Simulation summary

Calculations on Bi2Sc6PS3 (#12) with GGA-PBEsol yield a unit cell volume of 482.4 Å³, a number of atoms in the cell of 24 and a volume per atom of 20.10 Å³. With SevenNet-0 (machine-learned potential), we obtain for La3Zn2In4 (C2/m) a unit cell volume of 490.3 Å³ and a number of atoms in the cell of 18. Calculations on BiVTa2 (#129) with r²SCAN+rVV10 yield a unit cell volume (Z = 10) of 836.4 Å³ and a volume per atom of 20.91 Å³. With GGA-PBEsol, we obtain for NiPt2Co2Fe5 (#123) a unit cell volume of 119.3 Å³ and a number of atoms in the cell of 10. Calculations on TaAsSe (#57) with SevenNet-0 (machine-learned potential) yield a unit cell volume (Z = 4) of 229.5 Å³. With r²SCAN, we obtain for Fe3Cr5Ba (#164) a unit cell volume of 313.6 Å³ and a number of atoms in the cell of 18. With PET-OMat-S (machine-learned potential), we obtain for Na2SiMoN4 (#82) a unit cell volume of 220.4 Å³, a number of atoms in the cell of 16 and a volume per atom of 13.78 Å³. Calculations on ZnCa3O4 (#65) with r²SCAN yield a unit cell volume of 203.3 Å³ and a number of atoms in the cell of 16. Calculations on ScGa5InSb7 (#160) with revPBE0+SOC yield a unit cell volume (hexagonal axes) of 1309 Å³ and a number of formula units Z of 3. Calculations on Pt2Si3Ge (Pm) with vdW-DF3-opt2 yield a unit cell volume of 99.07 Å³, a number of atoms in the cell of 6 and a volume per atom of 16.51 Å³. With rigid-ion Morse (force field), we obtain for TiCaGeO5 (#15) a unit cell volume (Z = 4) of 396.8 Å³. With PET-OMAD-S (machine-learned potential), we obtain for BaPO3 (#14) a unit cell volume of 351.1 Å³ and a number of formula units Z of 4. With GGA-PBEsol, we obtain for TiCoAl2 (P4/mmm) a unit cell volume (4 atoms) of 53.93 Å³ and a volume per atom of 13.48 Å³. With MACE-MPA-0 (machine-learned potential), we obtain for Zr8Cr3Pt (C222) a unit cell volume (24 atoms) of 479.8 Å³. Calculations on Bi6In2Sr5 (#55) with r²SCAN+rVV10 yield a unit cell volume of 919.9 Å³, a number of formula units Z of 2 and a volume per atom of 35.38 Å³. Calculations on Mg2Hg2S3Te (Pmmm) with GGA-PBEsol yield a unit cell volume of 169.9 Å³ and a number of formula units Z of 1. Calculations on Nb7Mn (I4/mmm) with HSE06 yield a unit cell volume (16 atoms) of 270.8 Å³. With LDA, we obtain for PbTe (P63/mmc) a unit cell volume (4 atoms) of 130.7 Å³. With LDA, we obtain for NaCl-type LaS a unit cell volume (8 atoms) of 193.8 Å³. Calculations on Mg2Ni9Ga8 (R-3m) with r²SCAN yield a unit cell volume (hexagonal axes, Z = 3) of 760.4 Å³. With r²SCAN, we obtain for Zn3IrBa (#107) a unit cell volume (Z = 2) of 218.0 Å³. With r²SCAN+U, we obtain for NiAgF4 (#12) a unit cell volume (12 atoms) of 155.8 Å³ and a volume per atom of 12.98 Å³. With r²SCAN+rVV10, we obtain for Ge2Te3 (#5) a unit cell volume (20 atoms) of 676.0 Å³ and a volume per atom of 33.80 Å³. Calculations on PbGa2BaO6 (#148) with HISS yield a unit cell volume (hexagonal axes) of 456.8 Å³, a number of formula units Z of 3 and a volume per atom of 15.23 Å³.